formula, symmetry, theory, σ_abs/V for a small spherical nanoparticle in water at λ = 400–700 nm [μm²/μm³], σ_abs/V for a small spherical nanoparticle in water at λ = 700–1350 nm [μm²/μm³]
PtLaSr, "Pmmn, orthorhombic", r2SCAN+rVV10, 40, 6.3
ZnAgPt2, "R-3m, rhombohedral", DFT-r2SCAN, 23, 5.0